## KCdSb in Pnma
r²SCAN+rVV10 results
density-of-states mass of the electrons: 0.06 mₑ
electron mass in the lightest direction: 0.05 mₑ
electron mass in the heaviest direction: 0.11 mₑ
electrons' distance to the next band at their edge: 0.29 eV
density-of-states mass of the holes: 1.33 mₑ
hole mass in the lightest direction: 0.64 mₑ